Calculated properties

| Formula | Space group | Theory | Remark | Result | lab value |
|---|---|---|---|---|---|
| Li3Tl3PtO8 | R-3m | r²SCAN | - | distance to the convex hull 32 meV per atom; E_coh per atom 3.80 eV atom⁻¹; mass density 8.60 g/cm³; formation energy with SOC -1.158 eV atom⁻¹ | - |
| SiPN3 | Cc | r²SCAN | - | distance to the convex hull 17 meV per atom; E_coh per atom 5.29 eV atom⁻¹; mass density 2.99 g/cm³ | - |
| FeLaRaO4 | I4mm | r²SCAN+U | - | distance to the convex hull 46 meV per atom; mass density 7.42 g/cm³; formation energy with SOC -2.779 eV atom⁻¹ | - |
| VHg2RbBr8 | P-1 | r²SCAN+rVV10 | - | distance to the convex hull 42 meV per atom; E_coh per atom 2.56 eV atom⁻¹; mass density 5.15 g/cm³; formation energy with SOC -0.962 eV atom⁻¹ | - |
| claudetite (diarsenic trioxide) | - | r²SCAN+rVV10 | - | distance to the convex hull 102 meV per atom; E_coh per atom 4.13 eV atom⁻¹; mass density 4.33 g/cm³ | cohesive energy 4.1007 eV per atom (claudetite, 0 K), density 4020 kg/m³ (monoclinic (claudetite II)) |
| Au2GdO4 | C2/c | r²SCAN | - | distance to the convex hull 39 meV per atom; E_coh per atom 4.63 eV atom⁻¹; mass density 11.09 g/cm³; formation energy with SOC -1.465 eV atom⁻¹ | - |
| PtNiF6 | P-31c | r²SCAN+U | - | distance to the convex hull 9 meV per atom; mass density 6.51 g/cm³; formation energy with SOC -1.867 eV atom⁻¹ | PtNiF6 (LiSbF6 type, R-3): density 6.35 g/cm³ (powder) |
| langasite-type NbAl3Ca3Si2O14 | - | r²SCAN | - | distance to the convex hull 17 meV per atom; E_coh per atom 6.42 eV atom⁻¹; mass density 3.49 g/cm³ | - |
| Am4Pa2O11 | C2 | r²SCAN | - | distance to the convex hull 37 meV per atom; E_coh per atom 6.71 eV atom⁻¹; mass density 10.95 g/cm³; formation energy with SOC -3.629 eV atom⁻¹ | - |
| C13H21NO4S | C2 | r²SCAN+rVV10 | - | distance to the convex hull 177 meV per atom; E_coh per atom 4.48 eV atom⁻¹; mass density 1.53 g/cm³ | - |
| UGaF6 | Fm-3m | r²SCAN+U | - | distance to the convex hull 281 meV per atom; mass density 3.49 g/cm³ | - |
| Mo2SmCsO8 | P-3m1 | r²SCAN | 4f levels left out | distance to the convex hull 39 meV per atom; mass density 3.80 g/cm³ | - |
| C9H5N3S | P-1 | r²SCAN+rVV10 | - | distance to the convex hull 299 meV per atom; E_coh per atom 5.33 eV atom⁻¹; mass density 1.61 g/cm³ | - |
| NpZnKS3 | Cmcm | r²SCAN+rVV10 | - | distance to the convex hull 41 meV per atom; E_coh per atom 4.37 eV atom⁻¹; mass density 4.82 g/cm³; formation energy with SOC -1.514 eV atom⁻¹ | - |